DFT results

compound  symmetry  functional  remark  result
LaBN2  R-3m  r2SCAN+rVV10  -  net magnetic moment 0.00 μB per formula unit
orthorhombic PbGd2NiO5  Immm  r²SCAN  another spin order may be lower  total magnetic moment per formula unit 16.00 μB
rhombohedral MgMn2Zn4O7  R3m  SOGGA  not the ground state  M_tot per f.u. 9.89 μB
monoclinic EuGe(PO4)2  C2/m  r²SCAN  -  magnetic moment 7.00 μB per formula unit
orthorhombic Sr2NiIrO6  Pmn2_1  r2SCAN+U  -  magnetic moment per formula unit 0.00 μB
olivine LiNiAsO4  -  r2SCAN+U  -  magnetic moment 0.00 μB/formula unit
gallium nitride  -  HSE06+D3  -  M_tot per f.u. 0.00 μB
monoclinic Ba3CuO2F4  P2_1/m  r2SCAN+rVV10  the magnetic order is undecided  total spin moment per formula unit 1.0 μB
orthorhombic Zr2GeN4  Pnma  HSE  -  magnetic moment per formula unit 0.00 μB
orthorhombic LiRhTiO4  Imma  r²SCAN  -  magnetic moment 0.00 μB per formula unit
cubic potassium hexaboride  Pm-3m  r²SCAN  -  total magnetic moment per formula unit 0.00 μB
filled skutterudite PrFe4P12  -  optB88-vdW  4f moments left out  net magnetic moment 0.00 μB per formula unit
cubic VBiO3  Pm-3m  DFT-LDA  not the ground state  total magnetic moment 0.00 μB per formula unit
Cs2PdI3Br3  P4/mmm  r²SCAN  -  magnetic moment 0.00 μB/formula unit
rhombohedral silver selenide  R-3m  r2SCAN+rVV10  -  total magnetic moment 0.00 μB per formula unit
ZnBe3Te4  C2  r²SCAN  -  magnetic moment per formula unit 0.00 μB